| Compound | Symmetry | System | Theory | Remark | Result |
|---|---|---|---|---|---|
| BaCaTaN3 | Cmcm | holes | r2SCAN with spin–orbit coupling | - | peak thermoelectric power factor per relaxation time at 300 K 42 ×10¹⁰ W/(m K² s); peak thermoelectric power factor per relaxation time at 600 K 84 ×10¹⁰ W/(m K² s); peak thermoelectric power factor per relaxation time at 900 K 110 ×10¹⁰ W/(m K² s) |
| skutterudite CoSb3 | - | mobile holes (h⁺) | r2SCAN with spin–orbit coupling | The undoped crystal's own electrons and holes change the coefficient by 10 μV/K or more up to 10¹⁸ per cm³ at 600 K and up to 10¹⁹ at 900 K, and the second set's often at heavier doping and lower temperature too. Those values hang on the gap, and on giving electrons and holes the same relaxation time. HSE06 gives these bands a gap of 0.65 eV | peak thermoelectric power factor per relaxation time at 300 K 16 ×10¹⁰ W/(m K² s); peak thermoelectric power factor per relaxation time at 600 K 29 ×10¹⁰ W/(m K² s); peak thermoelectric power factor per relaxation time at 900 K 39 ×10¹⁰ W/(m K² s) |
| SrSi7P10 | P1 | electrons | r2SCAN with spin–orbit coupling | The undoped crystal's own electrons and holes change the coefficient by 10 μV/K or more up to 10¹⁸ per cm³ at 900 K, and the second set's often at heavier doping and lower temperature too. Those values hang on the gap, and on giving electrons and holes the same relaxation time. r2SCAN usually makes a gap too narrow. HSE06 gives these bands a gap of 1.36 eV | peak thermoelectric power factor per relaxation time at 300 K for a thermopower magnitude of 100 μV/K or more 8.4 ×10¹⁰ W/(m K² s) |
| K2Na4Be2O5 | P42/mnm | electrons | r2SCAN with spin–orbit coupling | - | peak thermoelectric power factor per relaxation time at 300 K 2.8 ×10¹⁰ W/(m K² s); peak thermoelectric power factor per relaxation time at 600 K 7.7 ×10¹⁰ W/(m K² s); peak thermoelectric power factor per relaxation time at 900 K 14 ×10¹⁰ W/(m K² s) |
| BiCa2OSbSr2 | I4mm, tetragonal | mobile electrons | HSE06 with spin–orbit coupling | - | peak thermoelectric power factor per relaxation time at 300 K 2.6 ×10¹⁰ W/(m K² s); peak thermoelectric power factor per relaxation time at 600 K 6.9 ×10¹⁰ W/(m K² s); peak thermoelectric power factor per relaxation time at 900 K 15 ×10¹⁰ W/(m K² s) |
| Ca6FGe2N | Fm-3m, cubic | mobile electrons | r2SCAN with spin–orbit coupling | The undoped crystal's own electrons and holes change the coefficient by 10 μV/K or more up to 10¹⁸ per cm³ at 600 K and up to 10¹⁹ at 900 K, and the second set's often at heavier doping and lower temperature too. Those values hang on the gap, and on giving electrons and holes the same relaxation time. r2SCAN usually makes a gap too narrow. HSE06 gives these bands a gap of 0.66 eV | peak thermoelectric power factor per relaxation time at 300 K 4.8 ×10¹⁰ W/(m K² s); peak thermoelectric power factor per relaxation time at 600 K 13 ×10¹⁰ W/(m K² s); peak thermoelectric power factor per relaxation time at 900 K 23 ×10¹⁰ W/(m K² s) |
| hessite (Ag2Te) | - | mobile electrons | HSE06 with spin–orbit coupling | - | peak thermoelectric power factor per relaxation time at 300 K 0.77 ×10¹⁰ W/(m K² s); peak thermoelectric power factor per relaxation time at 600 K 2.7 ×10¹⁰ W/(m K² s); peak thermoelectric power factor per relaxation time at 900 K 5.3 ×10¹⁰ W/(m K² s) |
| costibite CoSSb | Pmn21, orthorhombic | mobile electrons | HSE06 with spin–orbit coupling | - | peak thermoelectric power factor per relaxation time at 300 K for a thermopower magnitude of 100 μV/K or more 9.3 ×10¹⁰ W/(m K² s) |
| CsHoK2O8P2 | P-3m1, trigonal | mobile holes (h⁺) | r2SCAN with spin–orbit coupling | The holes are so heavy that they may hop rather than move in bands, which the calculation assumes | peak thermoelectric power factor per relaxation time at 300 K 18 ×10¹⁰ W/(m K² s); peak thermoelectric power factor per relaxation time at 600 K 21 ×10¹⁰ W/(m K² s); peak thermoelectric power factor per relaxation time at 900 K 21 ×10¹⁰ W/(m K² s) |
| CsLiO4S | Pnma, orthorhombic | mobile holes (h⁺) | r2SCAN with spin–orbit coupling | - | peak thermoelectric power factor per relaxation time at 300 K 10 ×10¹⁰ W/(m K² s); peak thermoelectric power factor per relaxation time at 600 K 13 ×10¹⁰ W/(m K² s) |
| SrCa4Te5 | I4/mmm | electrons | HSE06 with spin–orbit coupling | - | peak thermoelectric power factor per relaxation time at 300 K 9.8 ×10¹⁰ W/(m K² s); peak thermoelectric power factor per relaxation time at 600 K 24 ×10¹⁰ W/(m K² s); peak thermoelectric power factor per relaxation time at 900 K 44 ×10¹⁰ W/(m K² s) |
| cristobalite-type AsBO4 | I-4, tetragonal | mobile holes (h⁺) | r2SCAN with spin–orbit coupling | - | peak thermoelectric power factor per relaxation time at 300 K 34 ×10¹⁰ W/(m K² s); peak thermoelectric power factor per relaxation time at 600 K 44 ×10¹⁰ W/(m K² s); peak thermoelectric power factor per relaxation time at 900 K 41 ×10¹⁰ W/(m K² s) |
| BiO4Te | C2, monoclinic | mobile holes (h⁺) | HSE06 with spin–orbit coupling | - | peak thermoelectric power factor per relaxation time at 300 K 14 ×10¹⁰ W/(m K² s); peak thermoelectric power factor per relaxation time at 600 K 20 ×10¹⁰ W/(m K² s); peak thermoelectric power factor per relaxation time at 900 K 23 ×10¹⁰ W/(m K² s) |
| BN | P-6m2 | holes | r2SCAN with spin–orbit coupling | - | peak thermoelectric power factor per relaxation time at 300 K 26 ×10¹⁰ W/(m K² s); peak thermoelectric power factor per relaxation time at 600 K 57 ×10¹⁰ W/(m K² s); peak thermoelectric power factor per relaxation time at 900 K 89 ×10¹⁰ W/(m K² s) |
| AgIn3Sb2Te2 | P-4m2, tetragonal | mobile electrons | r2SCAN with spin–orbit coupling | The undoped crystal's own electrons and holes change the coefficient by 10 μV/K or more up to 10¹⁸ per cm³ at 600 K and up to 10¹⁹ at 900 K, and the second set's often at heavier doping and lower temperature too. Those values hang on the gap, and on giving electrons and holes the same relaxation time. r2SCAN usually makes a gap too narrow. HSE06 gives these bands a gap of 0.27 eV | peak thermoelectric power factor per relaxation time at 600 K for a thermopower magnitude of 100 μV/K or more 9.1 ×10¹⁰ W/(m K² s) |
| CdPo | F-43m | holes | r2SCAN with spin–orbit coupling | The undoped crystal's own electrons and holes change the coefficient by 10 μV/K or more up to 10¹⁹ per cm³ at 300 K, up to 10¹⁹ at 600 K and up to 10²⁰ at 900 K, and the second set's often at heavier doping and lower temperature too. Those values, of which some even have their sign reversed, hang on the gap, and on giving electrons and holes the same relaxation time. r2SCAN can close a real gap. HSE06 gives these bands no gap | peak thermoelectric power factor per relaxation time at 300 K 3.9 ×10¹⁰ W/(m K² s); peak thermoelectric power factor per relaxation time at 600 K 11 ×10¹⁰ W/(m K² s); peak thermoelectric power factor per relaxation time at 900 K 21 ×10¹⁰ W/(m K² s) |
| In3ScTe6Y2 | C2/m, monoclinic | mobile holes (h⁺) | r2SCAN with spin–orbit coupling | The undoped crystal's own electrons and holes change the coefficient by 10 μV/K or more up to 10¹⁹ per cm³ at 300 K, up to 10¹⁹ at 600 K and up to 10²⁰ at 900 K, and the second set's often at heavier doping and lower temperature too. Those values, of which some even have their sign reversed, hang on the overlap, and on giving electrons and holes the same relaxation time. r2SCAN can close a real gap. HSE06 gives these bands no gap | peak thermoelectric power factor per relaxation time at 300 K 0.80 ×10¹⁰ W/(m K² s); peak thermoelectric power factor per relaxation time at 600 K 2.8 ×10¹⁰ W/(m K² s); peak thermoelectric power factor per relaxation time at 900 K 5.7 ×10¹⁰ W/(m K² s) |
| S2SeSn3 | P-3m1, trigonal | mobile holes (h⁺) | r2SCAN with spin–orbit coupling | The undoped crystal's own electrons and holes change the coefficient by 10 μV/K or more up to 10¹⁹ per cm³ at 300 K, up to 10²⁰ at 600 K and up to 10²⁰ at 900 K, and the second set's often at heavier doping and lower temperature too. Those values, of which some even have their sign reversed, hang on the gap, and on giving electrons and holes the same relaxation time. r2SCAN usually makes a gap too narrow. HSE06 gives these bands a gap of 0.16 eV | peak thermoelectric power factor per relaxation time at 600 K for a thermopower magnitude of 100 μV/K or more 42 ×10¹⁰ W/(m K² s); peak thermoelectric power factor per relaxation time at 900 K for a thermopower magnitude of 100 μV/K or more 120 ×10¹⁰ W/(m K² s) |
| AgMgTe3Y | P21/m, monoclinic | mobile holes (h⁺) | HSE06 with spin–orbit coupling | - | peak thermoelectric power factor per relaxation time at 300 K for a thermopower magnitude of 100 μV/K or more 3.1 ×10¹⁰ W/(m K² s) |
| SnGeTe2 | R3m | electrons | r2SCAN with spin–orbit coupling | The undoped crystal's own electrons and holes change the coefficient by 10 μV/K or more up to 10²⁰ per cm³ at 300 K, up to 10²⁰ at 600 K and up to 10²⁰ at 900 K, and the second set's often at heavier doping and lower temperature too. Those values hang on the overlap, and on giving electrons and holes the same relaxation time. r2SCAN can close a real gap. HSE06 gives these bands a gap of 0.05 eV | peak thermoelectric power factor per relaxation time at 300 K 23 ×10¹⁰ W/(m K² s); peak thermoelectric power factor per relaxation time at 600 K 68 ×10¹⁰ W/(m K² s); peak thermoelectric power factor per relaxation time at 900 K 110 ×10¹⁰ W/(m K² s) |
| chalcopyrite In0.5Al0.5As | I-42d, tetragonal | mobile electrons | r2SCAN with spin–orbit coupling | - | peak thermoelectric power factor per relaxation time at 300 K for a thermopower magnitude of 100 μV/K or more 1.2 ×10¹⁰ W/(m K² s) |
| AgAuBaGeSe4 | C2, monoclinic | mobile electrons | HSE06 with spin–orbit coupling | - | peak thermoelectric power factor per relaxation time at 300 K 8.0 ×10¹⁰ W/(m K² s); peak thermoelectric power factor per relaxation time at 600 K 19 ×10¹⁰ W/(m K² s); peak thermoelectric power factor per relaxation time at 900 K 28 ×10¹⁰ W/(m K² s) |
| CaAs2 | P21/m | electrons | r2SCAN with spin–orbit coupling | The undoped crystal's own electrons and holes change the coefficient by 10 μV/K or more up to 10¹⁹ per cm³ at 300 K, up to 10²⁰ at 600 K and up to 10²⁰ at 900 K, and the second set's often at heavier doping and lower temperature too. Those values hang on the overlap, and on giving electrons and holes the same relaxation time. r2SCAN can close a real gap | peak thermoelectric power factor per relaxation time at 600 K 43 ×10¹⁰ W/(m K² s); peak thermoelectric power factor per relaxation time at 900 K 81 ×10¹⁰ W/(m K² s) |
| Ba3B6O11F2 | P21 | electrons | HSE06 with spin–orbit coupling | - | peak thermoelectric power factor per relaxation time at 300 K 3.2 ×10¹⁰ W/(m K² s); peak thermoelectric power factor per relaxation time at 600 K 7.7 ×10¹⁰ W/(m K² s); peak thermoelectric power factor per relaxation time at 900 K 11 ×10¹⁰ W/(m K² s) |
| Ag3CuS2 | I41/a | electrons | HSE06 with spin–orbit coupling | - | peak thermoelectric power factor per relaxation time at 300 K for a thermopower magnitude of 100 μV/K or more 8.7 ×10¹⁰ W/(m K² s) |
| ordered Sr0.75Ca0.25O | Cmmm, orthorhombic | mobile electrons | r2SCAN with spin–orbit coupling | - | peak thermoelectric power factor per relaxation time at 300 K 10 ×10¹⁰ W/(m K² s); peak thermoelectric power factor per relaxation time at 600 K 30 ×10¹⁰ W/(m K² s); peak thermoelectric power factor per relaxation time at 900 K 55 ×10¹⁰ W/(m K² s) |
| CoPS | Pbca | holes | HSE06 with spin–orbit coupling | - | peak thermoelectric power factor per relaxation time at 300 K 11 ×10¹⁰ W/(m K² s); peak thermoelectric power factor per relaxation time at 600 K 27 ×10¹⁰ W/(m K² s); peak thermoelectric power factor per relaxation time at 900 K 48 ×10¹⁰ W/(m K² s) |
| Cu2HgSSiTe3 | Cm, monoclinic | mobile electrons | HSE06 with spin–orbit coupling | - | peak thermoelectric power factor per relaxation time at 300 K for a thermopower magnitude of 100 μV/K or more 2.1 ×10¹⁰ W/(m K² s); peak thermoelectric power factor per relaxation time at 600 K for a thermopower magnitude of 100 μV/K or more 8.6 ×10¹⁰ W/(m K² s); peak thermoelectric power factor per relaxation time at 900 K for a thermopower magnitude of 100 μV/K or more 20 ×10¹⁰ W/(m K² s) |
| Ca6HfS8 | Fm-3m, cubic | mobile holes (h⁺) | r2SCAN with spin–orbit coupling | - | peak thermoelectric power factor per relaxation time at 300 K for a thermopower magnitude of 100 μV/K or more 8.5 ×10¹⁰ W/(m K² s) |
| stannite Cu2ZnSiTe4 | I-42m | electrons | r2SCAN with spin–orbit coupling | The undoped crystal's own electrons and holes change the coefficient by 10 μV/K or more up to 10¹⁸ per cm³ at 600 K and up to 10¹⁹ at 900 K, and the second set's often at heavier doping and lower temperature too. Those values hang on the gap, and on giving electrons and holes the same relaxation time. r2SCAN usually makes a gap too narrow. HSE06 gives these bands a gap of 0.84 eV | peak thermoelectric power factor per relaxation time at 600 K for a thermopower magnitude of 100 μV/K or more 13 ×10¹⁰ W/(m K² s); peak thermoelectric power factor per relaxation time at 900 K for a thermopower magnitude of 100 μV/K or more 27 ×10¹⁰ W/(m K² s) |
| Ag2BaGeS2Se2 | C2, monoclinic | mobile electrons | r2SCAN with spin–orbit coupling | The undoped crystal's own electrons and holes change the coefficient by 10 μV/K or more up to 10¹⁸ per cm³ at 900 K, and the second set's often at heavier doping and lower temperature too. Those values hang on the gap, and on giving electrons and holes the same relaxation time. r2SCAN usually makes a gap too narrow. HSE06 gives these bands a gap of 1.29 eV | peak thermoelectric power factor per relaxation time at 300 K 5.0 ×10¹⁰ W/(m K² s); peak thermoelectric power factor per relaxation time at 600 K 14 ×10¹⁰ W/(m K² s); peak thermoelectric power factor per relaxation time at 900 K 25 ×10¹⁰ W/(m K² s) |
| NaClO4·2H2O | P-1, triclinic | mobile holes (h⁺) | HSE06 with spin–orbit coupling | The holes are so heavy that they may hop rather than move in bands, which the calculation assumes | peak thermoelectric power factor per relaxation time at 300 K 4.4 ×10¹⁰ W/(m K² s); peak thermoelectric power factor per relaxation time at 600 K 3.9 ×10¹⁰ W/(m K² s); peak thermoelectric power factor per relaxation time at 900 K 3.2 ×10¹⁰ W/(m K² s) |